Al1 O1 P1 Zn1 (space group Pca2<sub>1</sub>)
functional: PBEsol
directionally averaged hole effective mass (harmonic mean): 0.794 m_e
isotropic shear modulus μ (Hill approximation): 39.10 GPa
polycrystalline Young's modulus (Hill): 103.3 GPa
highest phonon frequency at q = 0 for the cell used in the calculation: 622.0 1/cm
VRH Poisson's ratio: 0.321
speed of sound (longitudinal, polycrystalline): 6.279 km s⁻¹